Calculated properties

rhombohedral ordered Zr0.5Ti0.5C [R-3m] by r2SCAN (remark: metallic, and in good metals electrons carry most of the heat) => electronic thermal conductivity LσT at 300 K (Wiedemann–Franz) 45 W/(m K), ratio of bulk to shear moduli (K/G) 1.38, longitudinal sound velocity 9.03 km/s, transverse acoustic velocity 5.48 km/s, average acoustic velocity 6.05 km/s, Debye temperature 796 K, minimum phonon thermal conductivity 2.2 W/(m K)
rock-salt niobium carbide [Fm-3m], temp. 300 K by r2SCAN (remark: metallic, and in good metals electrons carry most of the heat; the lattice part leaves out scattering by electrons, so may be too high) => electronic thermal conductivity LσT at 300 K (Wiedemann–Franz) 31 W/(m K), κ_lat 230 W/(m K), lattice contribution to thermal conductivity in the isotopically pure limit 230 W/(m K), lattice thermal conductivity at a grain size of 100 nm 68 W/(m K), phonon thermal diffusivity 83 mm²/s, constant-volume heat capacity 2.75 MJ/(m³ K), C_v-weighted anharmonic phonon linewidth as % of frequency 0.15; vs experiment: thermal conductivity = 14.2 W/(m K) (298 K)